DFT results

[GGA-PBEsol] ZrSi5C6 (R3), neutral Si_C defect (site 2 of 4), 24-atom host supercell, chemical potentials taken from the elemental phases (remark: doubtful: it includes the strain energy of another functional's geometry): formation enthalpy = 2.9 eV
[PET-OMat-S (machine-learned potential)] LiInTe2 (P4/mmm), neutral Te vacancy (next to 2 In and 4 Li), 32-atom cell, from the pure elements: formation enthalpy = -0.2 eV
[PBE+D4] InGa3Te2Se2 (P3m1), neutral In_i defect, 32-atom host supercell, chemical potentials taken from the elemental phases (remark: doubtful: it includes the strain energy of another functional's geometry): formation enthalpy = 1.5 eV
[SevenNet-0 (machine-learned potential)] ScBi2SbTe6 (Cm), neutral Va_Te defect (site 2 of 6), 30-atom host supercell, chemical potentials taken from the elemental phases (remark: doubtful: it includes the strain energy of another functional's geometry): formation enthalpy = 1.0 eV
[optB88-vdW] TiV3Al2C2 (P3m1), neutral Al-on-V antisite (site 1 of 3), 32-atom cell, from the pure elements (remark: doubtful: it includes the strain energy of another functional's geometry): formation enthalpy = 1.6 eV
[r²SCAN] ZrTaSi2 (R-3m), neutral Zr vacancy, 28-atom cell, from the pure elements: formation enthalpy = 3.6 eV
[LDA] Fe2Co3Ni3 intermetallic (P-4m2), neutral H_i defect, 32-atom host supercell, chemical potentials taken from the elemental phases: formation enthalpy = -0.2 eV
[SevenNet-0 (machine-learned potential)] eta2-AlCu, neutral Al_Cu defect (site 1 of 3), 30-atom supercell, Al-rich conditions: formation enthalpy = 0.3 eV